According to optB88-vdW, under hydrostatic pressure, tetragonal spinel Mn3O4 has a bulk modulus of 126 GPa. Experiment gives Mn3O4 (I41/amd) a bulk modulus of 137 GPa (hausmannite, powder, isothermal, pressure derivative assumed 4, static compression). At the r2SCAN level, Zn4PtY5 [P4/mmm, tetragonal] shows a bulk modulus of 73 GPa. At the r2SCAN level, Ti2TaC3 [Pnma] shows a bulk modulus of 291 GPa. At the r2SCAN level, NaGdTi2O6 [Pmn21] shows a bulk modulus of 169 GPa. At the r2SCAN level, Hf2Ni3AuAl2 [P3m1] shows a bulk modulus of 167 GPa. At the r2SCAN+rVV10 level, SnLa2Se4 [C2/m, monoclinic] shows a bulk modulus of 40 GPa. At the r2SCAN+rVV10 level, ScSeBr [Pmmn, orthorhombic] shows a bulk modulus of 29 GPa. According to r2SCAN, CsY3ThNi3C9 [Pmn21] has a bulk modulus of 92 GPa. At the r2SCAN level, ZnK2H4 [Pnma, orthorhombic] shows a bulk modulus of 19 GPa. At the PBEsol level, GaB2NP2 [P3m1, trigonal] shows a bulk modulus of 167 GPa. At the r2SCAN level, Cu2Y [Imma, orthorhombic] shows a bulk modulus of 87 GPa. At the r2SCAN level, Ge5SSe2Te2 [R3m, rhombohedral] (remark: doubtful: it relaxed to a cell whose proportions differ from the given one's by over 8%) shows a bulk modulus of 32 GPa. According to r2SCAN+rVV10, ScLa2CaSe4 [P2/m, monoclinic] has a bulk modulus of 72 GPa. According to SevenNet-l3i5 (machine-learned potential), AgIn3As2Se2 [P-4m2] has a bulk modulus of 48 GPa. At the r2SCAN+rVV10 level, La4AsSeS2 [P2/m] shows a bulk modulus of 80 GPa. At the r2SCAN level, InZnAu4Mg2 [R-3m, rhombohedral] shows a bulk modulus of 103 GPa.